Crystal  Symmetry  observed  Functional  Result
ferroelectric LiNbO3  R3c  Debye temperature 503 K  DFT (r2SCAN)  upper limit of the phonon spectrum 889 1/cm; mean phonon frequency 375 1/cm; first-moment Debye temperature 719 K; largest frequency gap in the phonon band structure 155 1/cm; zero-point vibrational energy 69.7 meV per atom; specific heat cv at 298 K 0.637 kJ/(kg K)
SrNi3(CO3)4  R32  -  r2SCAN+U  upper limit of the phonon spectrum 1608 1/cm; frequency of the highest longitudinal optical (LO) mode at the Γ point 1608 1/cm; mean phonon frequency 560 1/cm; first-moment Debye temperature 1075 K; largest frequency gap in the phonon band structure 288 1/cm; zero-point vibrational energy 104.2 meV per atom
K2Mg(H2P2O7)2·2H2O  P-1  -  DFT (r2SCAN)  upper limit of the phonon spectrum 3477 1/cm; frequency of the highest longitudinal optical (LO) mode at the Γ point 3477 1/cm; mean phonon frequency 777 1/cm; first-moment Debye temperature 1491 K; largest frequency gap in the phonon band structure 849 1/cm; zero-point vibrational energy 144.6 meV per atom
SeF  P1  -  r2SCAN+rVV10  upper limit of the phonon spectrum 696 1/cm; frequency of the highest longitudinal optical (LO) mode at the Γ point 696 1/cm
Zn2Fe3VO8  C2/m  -  r2SCAN+U  upper limit of the phonon spectrum 666 1/cm; mean phonon frequency 352 1/cm; first-moment Debye temperature 675 K; largest frequency gap in the phonon band structure 0 1/cm; zero-point vibrational energy 65.4 meV per atom; specific heat cv at 298 K 0.567 kJ/(kg K)
Y2Ni2In  Cmmm  -  DFT (r2SCAN)  upper limit of the phonon spectrum 219 1/cm; mean phonon frequency 131 1/cm; first-moment Debye temperature 251 K; largest frequency gap in the phonon band structure 0 1/cm; zero-point vibrational energy 24.3 meV per atom; specific heat cv at 298 K 0.293 kJ/(kg K)
spinel CuInSnS4  Imma  -  DFT (r2SCAN)  upper limit of the phonon spectrum 353 1/cm; mean phonon frequency 197 1/cm; first-moment Debye temperature 378 K; largest frequency gap in the phonon band structure 0 1/cm; zero-point vibrational energy 36.6 meV per atom; specific heat cv at 298 K 0.376 kJ/(kg K)
TlFeSe2  C2/m  -  r2SCAN+rVV10  upper limit of the phonon spectrum 314 1/cm; mean phonon frequency 127 1/cm; first-moment Debye temperature 243 K; largest frequency gap in the phonon band structure 14 1/cm; zero-point vibrational energy 23.6 meV per atom; specific heat cv at 298 K 0.228 kJ/(kg K)
YAgW2O8  P2/c  -  DFT (r2SCAN)  upper limit of the phonon spectrum 912 1/cm; frequency of the highest longitudinal optical (LO) mode at the Γ point 912 1/cm; mean phonon frequency 358 1/cm; first-moment Debye temperature 687 K; largest frequency gap in the phonon band structure 32 1/cm; zero-point vibrational energy 66.6 meV per atom
Ba2LaSbO6  C2/m  -  DFT (r2SCAN)  upper limit of the phonon spectrum 721 1/cm; mean phonon frequency 276 1/cm; first-moment Debye temperature 530 K; largest frequency gap in the phonon band structure 77 1/cm; zero-point vibrational energy 51.4 meV per atom; specific heat cv at 298 K 0.329 kJ/(kg K)
Mg2Rh5GaB2  P4/mbm  -  DFT (r2SCAN)  upper limit of the phonon spectrum 654 1/cm; mean phonon frequency 251 1/cm; first-moment Debye temperature 481 K; largest frequency gap in the phonon band structure 41 1/cm; zero-point vibrational energy 46.6 meV per atom; specific heat cv at 298 K 0.331 kJ/(kg K)